DFT results

Ga3Al2InN6 in P1, triclinic was studied in DFT (PBEsol), where its cell volume (Z = 1) equals 139.8 Å³.

VTaS4 in P-1 was studied in r2SCAN meta-GGA, where its volume of the conventional unit cell (24 atoms) equals 442.5 Å³ and its volume per atom equals 18.44 Å³.

Within AM05, B2 MgAg in Pm-3m is found to have a unit cell volume of 35.78 Å³, a number of atoms in the cell of 2 and a volume per atom of 17.89 Å³.

Within r2SCAN meta-GGA, SnTi3Y4O14 in R-3m, rhombohedral is found to have a unit cell volume (hexagonal axes) of 792.0 Å³ and a number of atoms in the cell of 66.

Within DFT (PBEsol), Ru4HgPb in P-6m2 is found to have a unit-cell volume of 97.06 Å³, a number of formula units Z of 1 and a volume per atom of 16.18 Å³.

WZ InP was studied in rSCAN, where its unit cell volume equals 102.5 Å³ and its number of atoms in the cell equals 4.

Within DFT (PBEsol), ordered In0.5Al0.5N in Pmn21, orthorhombic is found to have a volume of the conventional unit cell (8 atoms) of 101.9 Å³.

Within r2SCAN meta-GGA, AlCo3Ti3 in Cmcm, orthorhombic is found to have a unit cell volume (Z = 4) of 380.5 Å³.

Within r²SCANh, Sn2MgO5 in Cmcm, orthorhombic is found to have a cell volume of 411.2 Å³ and a number of atoms in the cell of 32.

Ir2WO7 in P21 was studied in r²SCAN+rVV10, where its unit cell volume (80 atoms) equals 880.8 Å³.

SnZn2Rh4Co in P4/mmm, tetragonal was studied in r2SCAN meta-GGA, where its volume of the conventional unit cell (Z = 1) equals 112.0 Å³.

Within SOGGA, WC-type NbN is found to have a unit-cell volume (2 atoms) of 21.13 Å³.

Within HISS, ZrNb2CN2 in I4/mmm is found to have a volume of the conventional unit cell of 133.7 Å³ and a number of formula units Z of 2.

Within r²SCAN+rVV10, ZnSb2 in P21/c is found to have a cell volume V (24 atoms) of 731.5 Å³ and a volume per atom of 30.48 Å³.

Within DFT (PBEsol), PtBa2 in P-3m1, trigonal is found to have a volume of the conventional unit cell (3 atoms) of 128.4 Å³.

Within r2SCAN meta-GGA, Ga3IrTa2 in P63/mmc, hexagonal is found to have a unit cell volume (Z = 2) of 182.0 Å³ and a volume per atom of 15.17 Å³.